When W13Mn3 intermetallic in Amm2 is calculated with r2SCAN, the N(EF) is 0.47 per eV per atom.
We ran r2SCAN on Mg5Ni4Cu intermetallic in P4/mmm and found that its N(EF) is 0.36 per eV per atom.
We ran r2SCAN on Mn2ScYSi2C in Cm and found that its N(EF) is 0.47 per eV per atom.
We ran r2SCAN on yttrium gallium aluminum germanide (Y2GaAlGe) in Pmmn and found that its N(EF) is 0.34 per eV per atom.